Computed values

Formula & Space group & Method & Result \\
\hline
Co-Pt compound CoPt2 & Cmcm, no. 63 & r²SCAN + spin-orbit coupling & orbital moments (spins along a, Co) 0.084 μB; orbital moments (spins along c, Co) 0.047 μB \\
BrCrS & Pmmn, no. 59 & r²SCAN + spin-orbit coupling & orbital moments (spins along a, Cr) -0.011 μB \\
Hf-Co-Zn compound Hf2Co3Zn & R-3m, no. 166 & r²SCAN + spin-orbit coupling & orbital moments (spins along c, Co) 0.066 μB; orbital moments (spins along a, Co) 0.101 μB; orbital moments (spins along a, Zn) -0.001 μB \\
Cu4CrSe4 & I-42m & r²SCAN + spin-orbit coupling & orbital moments (spins along c, Se) 0.003 μB; orbital moments (spins along a, Se) 0.003 μB \\
ScVMn4 & R3m & r²SCAN + spin-orbit coupling & orbital moments (spins along c, V) -0.026 μB; orbital moments (spins along a, V) -0.027 μB \\
Ag3Cl2F6Tl & C2/m, no. 12 & r²SCAN + spin-orbit coupling & orbital moments (spins along [−0.42 0 1], Cl) -0.001 μB; orbital moments (spins along b, Cl) -0.006 μB \\
Ni-Pt compound Ni5Pt2 & C2/c, no. 15 & r²SCAN + spin-orbit coupling & orbital moments (spins along b, Pt) 0.088 μB \\
magnesium cobalt oxide (MgCoO3) & P-1, no. 2 & r²SCAN + spin-orbit coupling & orbital moments (spins along [0.86 1 0.48], Co) -0.006 μB; orbital moments (spins along [1 −0.99 −0.27], Co) 0.043 μB \\
calcium nickel manganese oxide (Ca2NiMnO6) & P312, no. 149 & r²SCAN + spin-orbit coupling & orbital moments (spins along c, Ni) 0.006 μB; orbital moments (spins along c, Mn) -0.010 μB; orbital moments (spins along [1 −1 0], Ni) -0.003 μB \\
Ta-Fe-Ga compound Ta2FeGa3 & P63/mmc, no. 194 & r²SCAN + spin-orbit coupling & orbital moments (spins along c, Fe) 0.156 μB; orbital moments (spins along a, Fe) 0.130 μB \\
MnNiSTe & R3m, no. 160 & r²SCAN + spin-orbit coupling & orbital moments (spins along c, S) 0.000 μB; orbital moments (spins along a, Ni) 0.043 μB \\
Ti-Nb-Co compound Ti2NbCo9 & R-3m, no. 166 & r²SCAN + spin-orbit coupling & orbital moments (spins along c, Nb) -0.010 μB; orbital moments (spins along a, Nb) -0.006 μB \\
Co-Ni-Cu compound CoNi5Cu2 & I4/mmm, no. 139 & r²SCAN + spin-orbit coupling & orbital moments (spins along c, Co) 0.092 μB; orbital moments (spins along a, Co) 0.076 μB \\
As2Mn3SiTi3 & P-62m, no. 189 & r²SCAN + spin-orbit coupling & orbital moments (spins along a, Ti) -0.011 μB \\
Fe-Co-Pt compound FeCoPt2 & I4/mmm, no. 139 & r²SCAN + spin-orbit coupling & orbital moments (spins along c, Co) 0.079 μB \\
Y-Sc-Fe compound Y3ScFe8 & R3m, no. 160 & r²SCAN + spin-orbit coupling & orbital moments (spins along a, Sc) -0.003 μB \\